Calculated properties

DFT-r2SCAN gives Sn2Se3 in P-3m1 a superconducting transition temperature for μ* = 0.10 of 3.6 K and a superconducting transition temperature for μ* = 0.16 of 1.9 K.

DFT-r2SCAN gives YRh3B2 in P6/mmm a superconducting transition temperature for μ* = 0.10 of 5.3 K and a superconducting transition temperature for μ* = 0.16 of 2.9 K.

PBEsol with spin–orbit coupling gives Nb2AuSn in I4/mmm a superconducting transition temperature for μ* = 0.10 of 0.00 K and a superconducting transition temperature for μ* = 0.16 of 0.00 K.